compound & symmetry & case & functional & magnetic-ion contribution to the states at the poorer edge of the DMFT gap (0 if there is no gap or a wide band sets it) [%] \\
\hline
FeTc$_2$B$_2$ & #127 & double counting: fixed, kelvin: 600 & r²SCAN+DMFT at 600 K with a fixed double counting & 0.00 \\